DFT results

DFT-PBEsol run on B₂LaN₂Sb₂Y (space group P4mm) finished: volume of the unit cell (Z = 1) = 141.4 Å³
DFT-r2SCAN run on AgFe₂Ge (space group I4/mmm) finished: unit cell volume = 237.1 Å³, number of formula units Z = 4
DFT-PBEsol run on GaSbTe3 (space group P21/m) finished: conventional cell volume (Z = 2) = 300.3 Å³
DFT-PBE run on YAu6Cd (space group P4/mmm) finished: cell volume V = 155.8 Å³, number of atoms in the cell = 8
r2SCAN+U+rVV10 run on AlFe₆In₄MnO₁₈ (space group Amm2) finished: volume of the conventional unit cell = 670.2 Å³, number of formula units Z = 2, volume per atom = 11.17 Å³
DFT-PBE run on ErNbNi₈Zr₂ (space group R3m) finished: unit-cell volume (hexagonal axes) = 505.4 Å³, number of formula units Z = 3, volume per atom = 14.04 Å³
DFT-r2SCAN run on GeS₂Tl (space group Pnma) finished: cell volume = 853.1 Å³, number of formula units Z = 8, volume per atom = 26.66 Å³
SevenNet-0 (machine-learned potential) run on AlGeHSr (space group P3m1) finished: unit cell volume = 79.47 Å³, number of atoms in the cell = 4
DFT-PBEsol run on FeGa₂S₄ (space group P-42m) (remark: not the ground state) finished: conventional cell volume (Z = 1) = 140.9 Å³
PET-MAD-S 1.6+D3(BJ) (machine-learned potential) run on Cl₃Li₂N₃NaSc₃ (space group Cm) finished: cell volume = 347.0 Å³, number of formula units Z = 2
DFT-PBEsol run on cubic perovskite BaMoO₃ (space group Pm-3m) finished: unit-cell volume = 64.76 Å³, number of atoms in the cell = 5
DFT-PBEsol run on Co₃Fe₂Mn (space group P4/mmm) finished: unit cell volume = 66.73 Å³, number of atoms in the cell = 6
DFT (LDA) run on Fe₂Se₃Te (space group Pm) finished: unit-cell volume = 101.6 Å³, number of formula units Z = 1
r2SCAN+D3(BJ) run on MoSe2 (space group P21/m) finished: unit cell volume = 127.6 Å³, number of formula units Z = 2
r2SCAN+rVV10 run on Br₉Mo₂Rb₃ (space group R3m) finished: unit-cell volume (hexagonal axes, Z = 3) = 1331 Å³
RPBE run on As₂Mn₂Zn (space group P-3m1) finished: unit cell volume = 87.20 Å³, number of atoms in the cell = 5, volume per atom = 17.44 Å³